HSE12s run on NiPd2In3 [P-3m1, No. 164] finished: unit cell volume = 100.1 Å³, number of formula units Z = 1
DFT-r2SCAN run on Y3Pd4In4 [Immm, No. 71] finished: unit cell volume (22 atoms) = 477.8 Å³
DFT-r2SCAN run on Ni3Ir2Pt2 [R-3m, No. 166] finished: unit cell volume (hexagonal axes, 21 atoms) = 279.3 Å³
HISS run on MgZnO2 [P3m1] finished: unit cell volume = 46.79 Å³, number of formula units Z = 1
HSEsol run on Rb2Pt3Se4 [R-3m, No. 166] finished: unit cell volume (hexagonal axes) = 779.8 Å³, number of atoms in the cell = 27
DFT-HSE06 run on SrHfN2 [P4/nmm, No. 129] finished: unit cell volume = 133.3 Å³, number of formula units Z = 2
r2SCAN+rVV10 run on TlAgAcCl5 [C2/c, No. 15] finished: unit cell volume = 993.9 Å³, number of atoms in the cell = 32
DFT-HSE06 run on Hf6NiBi2 [P-62m, No. 189] finished: unit cell volume (Z = 1) = 192.2 Å³
HSE06+D3 run on HgCd(OH)2F2 [P21] finished: unit cell volume (16 atoms) = 188.5 Å³
DFT-HSE06 run on NbWCu2Rh2 [Imm2] finished: unit cell volume = 168.3 Å³, number of formula units Z = 2
PET-OMat-S+D3(BJ) (machine-learned potential) run on zinc-blende BAs finished: unit cell volume (Z = 4) = 108.7 Å³, volume per atom = 13.59 Å³
TM run on BaIrPbO6 [P312, No. 149] finished: unit cell volume = 149.2 Å³, number of atoms in the cell = 9
MACE-MPA-0 (machine-learned potential) run on Ti2HgC2 [P4mm, No. 99] finished: unit cell volume = 83.24 Å³, number of formula units Z = 1, volume per atom = 16.65 Å³
r2SCAN+rVV10 run on CrSiTe3 [R-3] finished: unit cell volume (hexagonal axes, 30 atoms) = 837.9 Å³
PET-OMat-S (machine-learned potential) run on Au4NiAgSn6 [P3m1, No. 156] finished: unit cell volume = 272.2 Å³, number of atoms in the cell = 12
WC run on Cu2HgSiSSe3 [Cm, No. 8] finished: unit cell volume = 341.5 Å³, number of formula units Z = 2